At the HSE06 level, a chromium-for-silicon substitution (Cr_Si) in SiO glass (atomic ratio Si:O = 33.3:66.7) (remark: this method missed its lab check; a learned potential made the glass; HSE06 spreads holes too much in silica; only 2 of 6 sites gave a value) shows a standard deviation over sites of the vertical charge transition level above the VBM, charge +1 to +2 of 0.09 eV.